tetragonal TaAgAl$_2$ (P4/mmm) was studied in r2SCAN meta-GGA, where its shortest Ag–Ag distance equals 2.84 angstrom, its shortest Al–Al distance equals 2.84 angstrom and its shortest Ta–Ta distance equals 2.84 angstrom. Within the RPA on the rivals' mixture (on r2SCAN's orbitals), tetragonal Ga$_4$Te (I4/m) is found to have a RPA energy relative to competing phases of 274 meV per atom. amorphous Si$_{0.91}$Mg$_{0.09}$O$_{1.91}$ was studied in a learned potential, where its ρ equals 2.254 g/cc, its atom density equals 67.755 atoms/nm³ and its coordination number averaged over all cations equals 4.035. triclinic Ca$_2$Bi$_2$O$_5$ (P-1) was studied in r2SCAN + spin-orbit coupling, where its spin-orbit-induced spin splitting in the valence band equals 0.00 meV, its spin-splitting coefficient α$_{VB}$ equals 0.00 eV Å, its conduction band spin-splitting energy equals 0.00 meV and its spin-splitting strength α in the conduction band equals 0.00 eV Å. hexagonal MgHf$_2$Zr$_6$ (P-6m2) was studied in r2SCAN meta-GGA, where its optical absorption per unit volume of a small spherical particle in water between 400 and 700 nm equals 14 μm²/μm³ and its optical absorption per unit volume of a small spherical particle in water between 700 and 1350 nm equals 4.1 μm²/μm³. Within r2SCAN meta-GGA, tetragonal Zr$_3$Ru$_5$Si$_2$ (P4/mbm) is found to have an imaginary part of the dielectric constant due to interband transitions at 0.5 eV of 19, an imaginary part of the dielectric constant due to interband transitions at 0.75 eV of 18, an imaginary part of the dielectric constant due to interband transitions at 1 eV of 21, an imaginary part of the dielectric constant due to interband transitions at 1.25 eV of 22, an imaginary part of the dielectric constant due to interband transitions at 1.5 eV of 21 and an imaginary part of the dielectric constant due to interband transitions at 2 eV of 26. Within PBEsol+D3(BJ), monoclinic CaZn$_4$O$_5$ (C2/m) is found to have a computed minimum direct band gap of 1.381 eV. The (10-10) surface plane of trigonal Ca$_9$Sn$_3$O$_2$ (P-3m1) (CaSn termination above 2 Ca, from the bulk band edges) was studied in HSE06 hybrid DFT, where its surface ionization potential equals 3.6 eV. monoclinic Ba$_6$RhIr (C2/m) was studied in r2SCAN+rVV10, where its stiffness coefficient c$_{11}$ equals 34.5 GPa, its stiffness coefficient c$_{12}$ equals 5.9 GPa, its stiffness coefficient c$_{13}$ equals 12.1 GPa, its stiffness coefficient c$_{22}$ equals 16.1 GPa, its stiffness coefficient c$_{23}$ equals 6.0 GPa and its stiffness coefficient c$_{33}$ equals 32.3 GPa. TaBi7H2 (P-3) was studied in r2SCAN meta-GGA, where its mass density equals 9.68 g/cc, its energy above the convex hull of competing phases equals 132 meV per atom, its crystal binding energy relative to isolated atoms equals 2.78 eV per atom and its density of states at the Fermi energy equals 0.21 per eV per atom. hexagonal HgAl$_2$Se$_2$ (P-6m2) was studied in r2SCAN+rVV10, where its magnetization M equals 0.0 Bohr magnetons per atom. A neutral P vacancy in CaTi4(PO4)6 (R-3) (P-rich) was studied in r2SCAN meta-GGA, where its defect formation energy (no ionic relaxation) equals 16.82 eV and its total magnetic moment change ΔM equals 1 μ_B. Y2Cu2O5 (C2/m) was studied in r2SCAN+U, where its magnetization M equals 0.0 Bohr magnetons per atom. hexagonal Ti$_3$Co$_2$In$_3$ (P-62m) was studied in r2SCAN meta-GGA, where its number of electrons in occupied 5p states per In atom equals 2.4 and its E$_F$-referenced center of mass of the occupied In 5p partial DOS equals -3.20 eV. monoclinic Ba$_3$Hf$_2$MoO$_9$ (C2/m) was studied in r2SCAN+U, where its dE_g/dP equals -9.4 meV/GPa, its computed derivative of the band gap with respect to ln V equals 1.61 eV, its computed slope of the minimum direct gap vs. ln(V/V$_0$) equals 1.58 eV, its d ln M/d ln V equals 0.31 and its bulk modulus equals 171 GPa. orthorhombic Mg$_8$Ag$_2$Sn (Imm2) was studied in r2SCAN meta-GGA, where its optical absorption per unit volume of a small spherical particle in water between 400 and 700 nm equals 9.7 μm²/μm³ and its optical absorption per unit volume of a small spherical particle in water between 700 and 1350 nm equals 2.9 μm²/μm³.